In3AlN4 (P-43m) (+1% biaxial strain in the (001) plane) was studied in GFN1-xTB (tight binding), where its energy relative to the unstrained cell equals 1.039 meV/atom and its mean in-plane stress, positive in tension equals 1.034 GPa. V6GeP (Pm-3) was studied in r²SCAN, where its mean Bader basin volume (V) equals 11.1 Å³, its mean Bader basin volume (Ge) equals 17.7 Å³ and its mean Bader basin volume (P) equals 17.4 Å³. Within r²SCAN, SrMg2Ag2 (I4/mmm) is found to have a nearest neighbours (Ag–Ag) of 2.80 Å, a nearest neighbours (Mg–Ag) of 2.83 Å and a nearest neighbours (Sr–Ag) of 3.44 Å. Within HSE06, Cu2MoS4 (P-42m) is found to have a calculated layer band gap of 2.09 eV. A dilute Mn solute in Sc5S6 (C2/m) was studied in r²SCAN (remark: it replaces Sc; with a chemical potential of -2.12 eV for the replaced atom), where its heat of solution from its element equals 0.24 eV. Within r²SCAN, Mn2Pd5In (Pbam) is found to have a volume of 15.5 Å³/atom. bixbyite Ga2O3 (at 6 GPa) was studied in PBEsol, where its lowest optical phonon at the zone centre (negative if imaginary) equals 143.1 cm⁻¹, its mean electronic relative permittivity equals 4.239, its long-wavelength refractive index (mean over directions) equals 2.059 and its birefringence (extraordinary less ordinary index) equals 0.000. When Ga2O3 (C2/m) at ambient pressure is measured, the refractive index is 1.92 (at 589 nm). When Ga2O3 (β, C2/m) at ambient pressure is measured, the electronic permittivity is 3.57. Within r²SCAN, MgZnTi2O6 (R3) is found to have a calculated least direct gap of 3.74 eV. Within r²SCAN, BaYb2Si3O10 (P21/m) is found to have a density of 5.69 g/cm³. Cs3USe4 (P2/c) was studied in r2SCAN+rVV10, where its magnetic moment equals 0.00 μB/atom. BaMg2PtGa (P4/mmm) was studied in r²SCAN, where its field gradient Vzz (Mg) equals -4.57 ×10²¹ V/m², its quadrupole coupling size (Mg) equals 22.0 MHz, its highest NQR line (Mg) equals 6.46 MHz and its field gradient Vzz (Ga) equals -18.6 ×10²¹ V/m². Within r²SCAN, LaRu2RhB2 (Cmmm) is found to have an interband ε2 (3 eV) of 18 and an interband ε2 (5 eV) of 9.0.